DFT results

Sb2SeBr4 (P1, #1), (-1 1 1) slab
functional: r2SCAN+rVV10
surface energy: 0.23 J/m2

LiSn2Te3 (P4/mmm, #123), (1 1 0) slab
functional: r2SCAN+rVV10
surface energy: 0.33 J/m2

Ag2B2SeS3 (C2, #5), (2 0 -1) slab, terminated by a half layer of Se over B
functional: r²SCAN
surface energy: 0.37 J/m2

K2Ti2O5 (C2/m, #12), (1 1 0) slab
functional: r²SCAN
surface energy: 0.58 J/m2

Cs2CoSe2 (Ibam, #72), (1 1 0) slab
functional: r²SCAN
surface energy: 0.16 J/m2

Sr2MgS3 (P-3m1), (10-10) surface, 10.5 Å film
functional: HSE
surface energy: 0.89 J/m2

WPtNi (I4mm, #107), (1 1 0) slab, 5.8 Å film
functional: GGA-PBEsol
surface energy: 2.97 J/m2

Sr2Cu3O5 (Cmmm, #65), (1 0 0) slab, 7.8 Å film
functional: HISS
remark: doubtful: it includes the strain energy of another functional's geometry
surface energy: 0.89 J/m2

Na2SnS3 (C2/m, #12), (1 1 -1) slab
functional: r2SCAN+rVV10
surface energy: 0.58 J/m2

Ti3Ge (I-4, #82), (1 1 0) slab, terminated by Ti over Ti and TiGe
functional: r²SCAN
surface energy: 1.77 J/m2

ordered Ta2W0.5Mo2.5 (P4/mmm, #123), (1 1 0) slab, 4.5 Å film
functional: EAM (force field)
surface energy: 2.18 J/m2

Ti5TaC6 (C2/m), (10-1) surface, ending in Ti5TaC6 over Ti5TaC6
functional: r²SCAN
surface energy: 1.72 J/m2